First-principles data

Crystal  Space group  Theory  Remark  Volume of the unit cell [Å³]  Number of atoms in the cell
V4In2BO  P-3m1  PET-OMat-S (machine-learned potential)  doubtful: it relaxed to a cell whose proportions differ from the given one's by over 8%  120.2  8